Calculated properties

| crystal | symmetry | functional | result |
|---|---|---|---|
| monoclinic CuCoF₆ | P2₁/c, #14 | r²SCAN+U | volume of the conventional unit cell (16 atoms) 184.0 Å³ |
| tetragonal Ta₃AuZn₂ | P4/mmm, #123 | rVV10 | volume of the conventional unit cell 100.6 Å³; number of formula units Z 1 |
| rhombohedral PtPd | R3̄m, #166 | PBE | volume of the conventional unit cell (hexagonal axes) 185.1 Å³; number of atoms in the cell 12; volume per atom 15.43 Å³ |
| La2SnO2S3 | Pnma | r2SCAN | volume of the conventional unit cell (32 atoms) 664.6 Å³ |
| hexagonal KHgAs | P6₃/mmc, #194 | r²SCAN+rVV10 | volume of the conventional unit cell 173.7 Å³; number of atoms in the cell 6 |
| Dy2MoO5 | P4/m | r2SCAN | volume of the conventional unit cell 838.4 Å³; number of formula units Z 8 |
| orthorhombic Ac₂OTe₂ | Ibam, #72 | r²SCAN+rVV10 | volume of the conventional unit cell 614.4 Å³; number of atoms in the cell 20; volume per atom 30.72 Å³ |
| orthorhombic GaAlSb₂ | C222, #21 | r2SCAN | volume of the conventional unit cell 187.9 Å³; number of atoms in the cell 8 |
| HfZrRuCo | F-43m | MACE-MPA-0 (machine-learned potential) | volume of the conventional unit cell (16 atoms) 267.5 Å³; volume per atom 16.72 Å³ |
| Sc2GaVO6 | Ibca | r²SCAN+U | volume of the conventional unit cell 881.6 Å³; number of formula units Z 8 |
| KIr2P2 | I4/mmm | r2SCAN | volume of the conventional unit cell 202.5 Å³; number of formula units Z 2; volume per atom 20.25 Å³ |
| MgHgZn2Te4 | Amm2 | CHGNet 0.3.0+D3(BJ) (machine-learned potential) | volume of the conventional unit cell 494.8 Å³; number of formula units Z 2; volume per atom 30.92 Å³ |